Calculated properties

r2SCAN meta-GGA run on EuPdCuP2 (space group No. 119) finished: absorption of a small sphere in water (400 to 700 nm) = 15 μm²/μm³, absorption of a small sphere in water (700 to 1350 nm) = 8.7 μm²/μm³
r2SCAN meta-GGA run on V4WRu3 (space group No. 47) finished: absorption of a small sphere in water (400 to 700 nm) = 7.5 μm²/μm³, absorption of a small sphere in water (700 to 1350 nm) = 3.1 μm²/μm³
r2SCAN meta-GGA run on Hf2Pd2Au2InAl (space group No. 115) finished: absorption of a small sphere in water (400 to 700 nm) = 19 μm²/μm³, absorption of a small sphere in water (700 to 1350 nm) = 6.1 μm²/μm³
r2SCAN meta-GGA run on MgTiZnIn (space group Pmmm) finished: absorption of a small sphere in water (400 to 700 nm) = 14 μm²/μm³, absorption of a small sphere in water (700 to 1350 nm) = 4.7 μm²/μm³